compound & space group & theory & remark & result \\
\hline
Ti$_{2}$Co$_{3}$Al & P4/mmm & PBEsol+SOC & another spin order may be lower & magnetic moment 1.83 μB/formula unit \\
Li$_{2}$CdGeO$_{4}$ & Pmn2$_{1}$ & PBE & - & net magnetic moment 0.00 μB per formula unit \\
Ni$_{4}$Pd$_{3}$Al & Fmmm & HSEsol & another spin order may be lower & magnetic moment per formula unit 3.29 μB \\
ScHf4In & Cmmm & r²SCAN & - & magnetic moment 0.46 μB per formula unit \\
Y$_{3}$Co$_{2}$Ni & P4/mmm & PBEsol+SOC & - & net moment 1.04 μB/formula unit \\
Ta$_{7}$C & P$\bar{1}$ & r²SCAN & - & magnetic moment 0.00 μB per formula unit \\
LaCoZnGa2 & I-4m2 & optB88-vdW & another spin order may be lower & net moment 1.22 μB/formula unit \\
CaCo$_{2}$O$_{4}$ & I4$_{1}$/a & r²SCAN+U & - & total magnetic moment per formula unit 0.00 μ_B \\